C8H12N2NiO4S (Pmc2_1) by HSE06 => theoretical minimum direct energy gap 4.99 eV
Mn2NdBaO5 (P4/mmm) by r2SCAN+U => N(EF) 0.083 per eV per atom
ReHo6O12 (P2_1/c) by r2SCAN => volume per atom 13.3 Å3/atom
Ir2Si (Fm-3m) by LDA (remark: without LO-TO splitting) => highest Γ-point phonon frequency 394 cm-1
ScI3 (R-3), V on Sc's site, in the growth that favours it most by r2SCAN+rVV10 with HSE06 band edges => E_form (EF at midgap) 0.88 eV
Ti4S3O3 (C2) by BLYP => net spin moment 0.07 μB/atom
AuSr2F6 (Cmce) by r2SCAN => ΔE_hull 40 meV per atom, cohesive energy (E_coh) 4.53 eV per atom, mass density 5.60 g cm⁻³, formation energy with SOC -3.166 eV per atom
NaH6TeO6F (R3) by r2SCAN+rVV10 => mean Bader charge on sodium atoms 0.90 e, mean Bader charge on hydrogen atoms 0.66 e, mean Bader charge on tellurium atoms 3.49 e, mean Bader charge on oxygen atoms -1.26 e, mean Bader charge on fluorine atoms -0.80 e
Zn2Ga3 (P-3m1) by r2SCAN => mean Bader charge on zinc atoms -0.03 e, mean Bader charge on gallium atoms 0.02 e
RhCa3 (Cmcm) by r2SCAN+rVV10 => real part ε1 of the complex permittivity for 633 nm light -5.2, optical dielectric constant (imaginary part, 633 nm) 12
SnIr7 (Fm-3m) by vdW-DF-cx (remark: doubtful) => density of states within about 0.2 eV of the Fermi energy 0.821 states/eV per atom
ordered Ru2Si0.5Ge0.5 (Pmn2_1) by PBEsol => formation enthalpy -0.27 eV per atom
CsRbLiInH6 (P3m1), +0.8% biaxial strain in the (0001) plane by HSE06 => theoretical bandgap energy 2.57 eV
Mo4W3V2 (P-3m1) by r2SCAN => shear modulus G 121 GPa, modulus of elasticity 317 GPa, ν 0.31, mass density 12.6 g cm⁻³, incompressibility K 273 GPa, elastic anisotropy (universal index) 0.26
Ag6BrCl5 (P3m1) by HSE06 => theoretical bandgap energy 2.44 eV
HfMgSc (P4/nmm) by r2SCAN => volume per atom 23.0 Å3/atom